Crystal	Space group	Functional	Remark	B/G	Speed of longitudinal sound waves [km s⁻¹]	vt [km s⁻¹]	Average sound speed v_avg [km s⁻¹]	Characteristic Debye temperature Θ [K]	Minimum lattice thermal conductivity [W/(m·K)]
ordered SrZnGe0.5Si0.5	P-6m2, No. 187	r²SCAN	metallic, and in good metals electrons carry most of the heat	1.26	4.85	3.01	3.32	342	0.72